| formula | symmetry | functional | remark | result |
|---|---|---|---|---|
| CaBiVO5 | Pbca | r2SCAN | - | net moment per formula unit 0.00 μB |
| Cr2NiSn3 | Cmmm | r2SCAN | another spin order may be lower | net magnetic moment 6.16 μB/formula unit |
| wurtzite-stannite Cu2MgSiS4 | - | PBE | - | net moment 0.00 μB/formula unit |
| YRh5 | P6/mmm | PBEsol | - | net magnetic moment 0.00 μB/formula unit |
| NiCu3Al | R3m | PBE | - | total magnetic moment 0.26 μB/formula unit |
| Y3InO6 | Pnnm | r2SCAN | - | net moment per formula unit 0.00 μB |
| TlGaAs2 | Pmn21 | r²SCAN+rVV10 | - | net moment 0.00 μB per formula unit |
| GdPt2Cd5 | Pmmn | r2SCAN | - | total spin moment per formula unit 0.00 μB |
| Cs2MoBr5I | I4mm | HSE06 | another spin order may be lower | net magnetic moment per formula unit 2.00 μB |
| CrPt5As | P4/mmm | OFR2 | - | net magnetic moment 3.29 μB/formula unit |
| PbZrF8 | I-4m2 | r2SCAN | - | magnetic moment 0.00 μB per formula unit |
| TiCr3Te8 | R-3m | r²SCAN+rVV10 | - | net magnetic moment 7.65 μB per formula unit |